Q: What does r2SCAN+D3(BJ) give for a two-dimensional crystal of HfZrTa₂Se₈ in C2/m (1 ML)?
A: The mean distance to the nearest neighbour is 2.610 Å, the height between the outermost atoms is 3.281 Å, the lattice constant a is 3.618 Å and the lattice constant b is 12.60 Å.

Task: estimate the r2SCAN+rVV10 result for Fddd BaAu2P4(011) on Fd-3m Si(111).
Answer: shortest distance across 2.23 Å

Q: What does HSE06+SOC give for electrons in KSr(CO3)F in P-6m2?
A: The Seebeck coefficient at 300 K (doping 1e+18 per cm³) is -430 μV/K, the Seebeck coefficient at 300 K (doping 1e+19 per cm³) is -237 μV/K and the Seebeck coefficient at 300 K (doping 1e+20 per cm³) is -82 μV/K.

Q: What does r2SCAN with HSE06 band edges give for a Si atom occupying an Al lattice site (Si_Al) in La₂ScAlO₆ in P2₁/c (remark: further charges may be stable)?
A: The unpaired electrons (charge +1) is 0.00 and the unpaired electrons (charge 0) is 1.